Computed values

Tl2U2SnSe6 (space group C2/m) by r2SCAN+rVV10 => sizes of spin moments (with spin-orbit coupling, U) 1.89 μB
Hf3GeO8 (space group P-43m), Hf-site vacancy (V(Hf)) by r2SCAN with HSE06 band edges => unpaired electrons (charge +2) 0.00, unpaired electrons (charge +1) 1, unpaired electrons (charge 0) 0.00, unpaired electrons (charge -1) 1, unpaired electrons (charge -2) 0.00, unpaired electrons (charge -4) 0.00
EuMgPb (space group Pnma) by r²SCAN => bulk modulus 38 GPa
La3YO6 (space group C2/m) by r²SCAN => formation energy -3.7 eV per atom
InAsSe3 (space group C2/m) by r2SCAN+rVV10 => distance to the next valence band 0.11 eV
Dy3GaS6 (space group Cmc2_1), at a temperature of 600 K by r²SCAN => frequency below which heat is carried (50%) 38 cm-1, frequency below which heat is carried (90%) 87 cm-1
InGa3N4 (space group P-43m), Sn on In's site, in equilibrium with the phases into which the crystal would decompose by r2SCAN with HSE06 band edges (remark: further charges may be stable) => formation energy with Fermi level at valence band top (charge +1) -1.63 eV, formation energy with Fermi level at valence band top (charge 0) 0.50 eV
L12 Ni3Ge by r²SCAN => mean energy of a set of vacancies 1.36 eV
Sc2CoPdC (space group P4/mmm) by r²SCAN => states at the Fermi level per eV per atom of its element (Sc 3d) 0.46, states at the Fermi level per eV per atom of its element (Co 3d) 0.78, states at the Fermi level per eV per atom of its element (Pd 4d) 0.27, states at the Fermi level per eV per atom of its element (C 2p) 0.16
PZO (space group P2_1/m), at a pressure of 4 GPa by r²SCAN => lowest optical phonon at the zone centre (negative if imaginary) 52.02 cm⁻¹, mean electronic relative permittivity 5.862, long-wavelength refractive index (mean over directions) 2.421; vs experimental value: PbZrO3 (Pbam) at ambient pressure: electronic permittivity 4.8, refractive index 2.2 (at 589 nm, greatest principal value)
Li2EuGeSe4 (space group I-42m) by r²SCAN => energy above hull 0.0 meV/atom, cohesive energy 3.70 eV/atom, density 4.85 g/cm³
Mg2LaAs2(11-20) surface (space group P-3m1), 10.9 Å thick layer by PET-MAD-S 1.6 (machine-learned potential) => surface energy 1.0 J/m²
BaTm2S4 (space group Pnma) by r2SCAN+rVV10 => electron effective mass 0.48 electron masses
Nb2CrSi6 (space group C222) by r²SCAN => log moment slope with log volume 4.27, hydrostatic bulk modulus 169 GPa
CoRhSn4 (space group I4/mcm) by r²SCAN => states at the Fermi level 0.36 per eV per atom
Y7Zn2Te2 (space group Imm2) by r²SCAN => field gradient Vzz (Zn) -0.60 ×10²¹ V/m², field gradient's asymmetry (Zn) 0.28, quadrupole coupling size (Zn) 1.78 MHz, highest NQR line (Zn) 0.525 MHz
LuSBr (space group Pmmn), at 600 K by r2SCAN+rVV10 => frequency below which heat is carried in 100 nm grains (50%) 54 cm-1, frequency below which heat is carried in 100 nm grains (90%) 184 cm-1
BeZnGe2As4 (space group I-42m), Li incorporated on the Zn sublattice (Li(Zn)) by HSE06 => transition level above valence band (0/-1) 0.02 eV, transition level below conduction band (0/-1) 0.44 eV
Hg3ZrTe2Br6 (space group C2/m) by r2SCAN+rVV10 => electrons per atom (filled shells, Hg 5d) 9.9, band centre from the valence band top (filled shells, Hg 5d) -5.88 eV, electrons per atom (filled shells, Zr 4d) 2.5, electrons per atom (filled shells, Te 5s) 1.9, band centre from the valence band top (filled shells, Te 5s) -10.46 eV, electrons per atom (filled shells, Te 5p) 4.4
ScS2 (space group C2/m), on the lattice of LuS2 by DD-RSH-CAM => calculated smallest direct gap 3.001 eV
holmium oxysulfide (space group P-3m1), p-type transport by HSE06 => Seebeck coefficient at 900 K (doping 1e+18 per cm³) 726 μV/K, Seebeck coefficient at 900 K (doping 1e+19 per cm³) 528 μV/K, Seebeck coefficient at 900 K (doping 1e+20 per cm³) 330 μV/K, Seebeck coefficient at 900 K (doping 1e+21 per cm³) 138 μV/K
MgSc2Zn (space group Cmmm) by r2SCAN+SOC => density of states within about 0.4 eV of the Fermi level 0.848 states/eV per atom
GeSi5 (space group P3m1) by r²SCAN => lowest optical phonon at the zone centre (negative if imaginary) 90.98 cm⁻¹, mean lattice thermal conductivity at 300 K 73.24 W/(m K), lattice thermal conductivity across the c axis at 300 K 82.82 W/(m K), mean lattice thermal conductivity at 300 K with a single isotope of each element 83.17 W/(m K)
C4H4CdN6S4 (space group C2/c) by r2SCAN+rVV10 => field gradient Vzz (Cd) -7.53 ×10²¹ V/m², field gradient's asymmetry (Cd) 0.16
Ba6Pt5O15 (space group R32), lattice fixed to that of Ba6Ni5O15 by HSE12s (remark: doubtful: a missing or small moment may come from starting with too little spin, or none) => calculated smallest direct gap 1.444 eV
TaN(10-11) [P-6m2]/β-BaCu4S3(010) stack by r2SCAN+rVV10 => shortest distance across 2.06 Å, interface dipole 1.83 eV
SrIn2PaCl8 (space group Pmmm) by r2SCAN+rVV10 => sizes of spin moments (with spin-orbit coupling, Pa) 0.84 μB
Ni2Si (space group Pnma), dilute Au solute by r²SCAN (remark: it replaces Si; with a chemical potential of -1.27 eV for the replaced atom) => heat of solution from its element 1.05 eV
Ho6Co2Al (space group Immm) by r²SCAN (remark: metallic, and in good metals electrons carry most of the heat) => bulk over shear modulus 1.79, longitudinal sound speed 3.35 km/s, transverse sound speed 1.90 km/s, mean sound speed 2.11 km/s, Debye temperature 218 K, minimum lattice thermal conductivity 0.48 W/(m K)
La2Ru5Ga9 (space group I4/mmm) by r²SCAN => plasma energy (a) 2.4 eV, plasma energy (c) 2.0 eV
Ti4FeGe3 (space group I4/mcm) by r²SCAN => magnetic moment 0.0 μB per atom
CeCrF5 (space group C2/c) by r2SCAN+U => formation energy -3.6 eV per atom